First-principles data

compound & symmetry & functional & remark & energy of mixing from Ag4SnSb and Au4SnSb in the P4mm structure [meV/atom] \\
\hline
AgAu$_{3}$SnSb & Pmm2 & TPSS & doubtful: it includes the strain energy of another functional's geometry & -36.24 \\